compound	symmetry	case	theory	remark	formation energy with the Fermi level at midgap [eV]
Ba2MgGe2O7	P-421m	O vacancy, site 4e at 0.36 0.86 0.73, in the growth that favours it most	r2SCAN with HSE06 band edges	further charges may be stable	0.55
RbIO4	I41/a	K on Rb's site, in equilibrium with the phases into which the crystal would decompose	r2SCAN with HSE06 band edges	further charges may be stable	-0.07
CaBi4O9 (calcium bismuth oxide)	P2/c	point defect V(O), 2f site at (0.5, 0.43, 0.25), in equilibrium with the decomposition phases	r2SCAN with HSE06 band edges	further charges may be stable; From another starting structure this defect rearranged the whole cell, so a lower form exists, its energies are upper limits, and its levels may be wrong	0.62
Cd1 K2 O6 Se2	R-3m	point defect Cl(O), growth conditions most conducive to defect formation	r2SCAN with HSE06 band edges	-	2.29
Cu2 Mg1 Se3 Si1 Te1	Cm	point defect Li(Mg), growth conditions most conducive to defect formation	r2SCAN with HSE06 band edges	-	-0.34
β-GaS	P63/mmc	point defect Cl(S), growth conditions most conducive to defect formation	r2SCAN+rVV10 with HSE06 band edges	-	1.08
MgAl2O4 spinel	Fd-3m	point defect Cl(O), growth conditions most conducive to defect formation	r2SCAN with HSE06 band edges	further charges may be stable	1.41
B3 La1 O6	C2/c	point defect V(O), Wyckoff site 8f, x = 0.11, y = 0.11, z = 0.72, optimal growth conditions for forming this defect	r2SCAN with HSE06 band edges	further charges may be stable	1.62
ordered Mg0.5Zn0.5Se	Pna21	point defect Ni(Mg), growth conditions most conducive to defect formation	r2SCAN+rVV10 with HSE06 band edges	further charges may be stable	0.64
AgZnGaS3	Cm	Cr on Zn's site, in the growth that favours it most	r2SCAN with HSE06 band edges	-	1.28
γ-Ca2SiO4	Pnma	point defect O(i), growth conditions most conducive to defect formation	r2SCAN with HSE06 band edges	-	1.94
tetragonal SiS2	-	point defect V(Si), growth conditions most conducive to defect formation	r2SCAN with HSE06 band edges	further charges may be stable	2.27
ordered Mg0.75Zn0.25S	P-43m	point defect F(S), growth conditions most conducive to defect formation	r2SCAN with HSE06 band edges	further charges may be stable	0.91
anti-ReO3 Cu3N	-	point defect Cr(Cu), chemical potentials set by the host's decomposition products	r2SCAN with HSE06 band edges	-	1.98
AgGaTe2 (silver gallium telluride)	I-42d	point defect V(Ag), growth conditions most conducive to defect formation	r2SCAN+rVV10 with HSE06 band edges	-	-0.13
Ag1 In3 P2 Te2	P-4m2	point defect Mg(In), 1d site at (0, 0, 0.5), at the chemical potential limit giving the lowest defect formation energy	r2SCAN+rVV10 with HSE06 band edges	-	0.51
Ag2InAlSe4 (silver indium aluminum selenide)	I-4	point defect Si(Al), growth conditions most conducive to defect formation	r2SCAN+rVV10 with HSE06 band edges	-	0.47
WN2 (tungsten nitride)	Fd-3m	point defect Nb(W), chemical potentials set by the host's decomposition products	r2SCAN with HSE06 band edges	-	1.70
Mo1 O6 Te1	R-3	point defect Te(i), chemical potentials set by the host's decomposition products	r2SCAN with HSE06 band edges	further charges may be stable	-3.05
ZnSe2O5	Pbcn	interstitial H, in equilibrium with the phases into which the crystal would decompose	r2SCAN with HSE06 band edges	-	1.22
Cu3 P1 Se4	I-42m	point defect Br(Se), growth conditions most conducive to defect formation	r2SCAN with HSE06 band edges	further charges may be stable	1.40
BaLa2In2O7	P42/mnm	Pr on La's site, in the growth that favours it most	r2SCAN with HSE06 band edges	-	-0.03
Cd1 Cu2 S1 Sn1 Te3	Cm	point defect Nd(Cd), growth conditions most conducive to defect formation	r2SCAN+rVV10 with HSE06 band edges	further charges may be stable	1.99
ordered MgTe0.5Se0.5	P3m1	point defect N(Se), growth conditions most conducive to defect formation	r2SCAN+rVV10 with HSE06 band edges	further charges may be stable	1.40